Simulation summary

FeCoRuGe [P3m1], 3 + 3 superlattice by TM => density of states within about 0.4 eV of the Fermi level 0.510 states/eV per atom, spin polarisation near the Fermi level 7.27 %, largest spin moment on one atom 3.009 μB
monoclinic Ag5Cu2La5 [No. 12] by r2SCAN meta-GGA => nearest neighbours (Cu–Ag) 2.61 Å, nearest neighbours (Ag–Ag) 3.01 Å, nearest neighbours (La–Cu) 3.10 Å, nearest neighbours (La–Ag) 3.12 Å
CsBaPSe4 [P21/m] by r²SCAN+rVV10 => volume 33 Å³ per atom
Fe8Ge2B3 [Pmmn] by r2SCAN meta-GGA => resistivity times mean free path along worst axis 26.8 ×10⁻¹⁶ Ω m², spin polarisation of current 58 %
tetragonal Sn2Ni2Ce [No. 139] by r2SCAN meta-GGA => states at Fermi level with spin-orbit coupling 0.80 per eV per atom
Y4CBi2 [I4/mmm] by r²SCAN+rVV10 => band centre from the Fermi level (filled shells, Bi 6p) -3.23 eV
rhombohedral Sc7CoI12 [No. 148] by r²SCAN+rVV10 shifted to the HSE06 gap => theoretical onset above band gap 0.07 eV, onset of direct absorption at 10 per μm 0.98 eV, direct absorption at 589 nm 14 per μm, efficiency of an ideal solar cell 0.5 μm thick by direct absorption 17.0 %
triclinic C20H14ClNO4 [No. 2] by r²SCAN+rVV10 => electron density of states mass 9.1 m_e, effective density of conduction states at 300 K 6.9e+20 per cm³, distance to the next conduction band 0.00 eV, hole mass 13 m_e, hole density of states mass 8.2 m_e, effective density of valence states at 300 K 5.9e+20 per cm³
KRhTe2 [R-3m] by DFT (PBEsol) => lowest optical phonon at the zone centre (negative if imaginary) 86.16 cm⁻¹
rhombohedral FrAmO11N3 [No. 167] by r2SCAN meta-GGA => other spins edge below the valence band top 0.08 eV, other spins edge above the conduction band bottom 0.83 eV
hexagonal GaZrNi2 [No. 194] by r2SCAN meta-GGA => states at the Fermi level 0.63 per eV per atom
ZrTi3N2 [Imma] by DFT (PBEsol) => lowest optical phonon at the zone centre (negative if imaginary) 69.92 cm⁻¹